{"formula": "Sr₂Bi₂ZnTi₃O₁₂", "sg": "Cm", "xc": "r2SCANh", "theoretical band-gap energy [eV]": 3.9}
{"formula": "Zr₃FeGe₃", "sg": "C2/m", "xc": "r2SCAN", "density of states at the Fermi energy [per eV per atom]": 0.39}
{"formula": "CrPt₂Zn", "sg": "I4/mmm", "xc": "r2SCAN", "electric field gradient Vzz at Cr [×10²¹ V/m²]": 1.08, "Cr-site field-gradient asymmetry parameter": 0.00, "modulus of the chromium nuclear quadrupole coupling e²Qq/h [MHz]": 3.93, "highest pure quadrupole resonance frequency of chromium [MHz]": 1.96, "electric field gradient Vzz at Zn [×10²¹ V/m²]": -1.42, "Zn-site field-gradient asymmetry parameter": 0.00}
{"formula": "K₃NdAs₂S₈", "sg": "C2/c", "xc": "r2SCAN+rVV10", "remark": "4f levels left out", "convex hull distance ΔE_hull [meV per atom]": 0.0, "crystal density [g/cm^3]": 2.91}